Computed values

Magnéli phase V4O7, element: V by PBEsol+U+V → mean U_LR 6.50 eV, linear-response inter-site V averaged over the ligands 1.26 eV, fraction of d character at the top of the valence band in PBEsol+U+V 39 %